Calculated properties

Q: What does MS2 give for tetragonal GaBAs2 (No. 115) (-1% equibiaxial strain in (001))?
A: The strain energy is 2.481 meV/atom and the ⟨σ∥⟩ (tension positive) is -2.210 GPa.

Task: estimate the r2SCAN result for rhombohedral GdRh2Si (No. 166) (remark: the magnetic order is undecided).
Answer: maximum atomic magnetic moment μ_max 7.11 μ_B, Js 1.25 T, magnitude of the spin polarization at the Fermi level 3 % and min(E_non-FM) − EFM 2 meV per magnetic atom

Task: estimate the r2SCAN+rVV10 result for orthorhombic BaPt3Zn5 (No. 63).
Answer: E_form -0.57 eV atom⁻¹

Q: What does r2SCAN+rVV10 give for rhombohedral Pb3Sb2Te6 (No. 166)?
A: The E_form is -0.31 eV atom⁻¹.

Q: What does r2SCANh give for monoclinic Li3B13N14 (No. 6)?
A: The magnetization M is 0.00 μB/atom.

Q: What does LDA give for LiNi5Si2 (P4/mmm)?
A: The density ρ is 7.41 g/cm³ and the density of states at the Fermi level is 0.51 per eV per atom.

Q: What does r2SCAN give for hexagonal Hf3CoOs3Si2 (No. 189)?
A: The density ρ is 14.55 g/cm³, the energy relative to competing phases is 78 meV/atom, the cohesive energy Ec is 7.09 eV atom⁻¹ and the density of states at the Fermi level is 0.58 per eV per atom.

Task: estimate the PBEsol result for beta-strontium cyanamide (+1.6% equibiaxial strain in (0001)).
Answer: lowest zone-center optical phonon frequency (negative if imaginary) 194.1 cm-1